Pd3Cu2 [R-3m] / SevenNet-l3i5 (machine-learned potential) / shear modulus (VRH average) 54.82 GPa / Hill Young's modulus E$_{H}$ 148.7 GPa / c$_{11}$ 272.4 GPa / c$_{12}$ 133.7 GPa / c$_{13}$ 117.3 GPa / c$_{33}$ 268.2 GPa
amorphous Si64C29O7 at 2.610 g/cm³ / r²SCAN+rVV10 (remark: a learned potential made the glass; this method failed its lab check; its conductivities tend to be low) / Allen-Feldman thermal conductivity at 300 K 0.886 W/m-K / heat diffusivity at 300 K 0.457 mm²/s
Sr3MgIn2 [Cmmm] / r²SCAN / spectral extent of optical hyperbolicity 0.00 eV / mean imaginary dielectric constant ε₂ due to interband transitions at wavelengths of 800 to 2500 nm 15
Au2Sb3Xe2F19 [P-1] / r²SCAN+rVV10 / computed min. direct gap (incl. SOC) 1.02 eV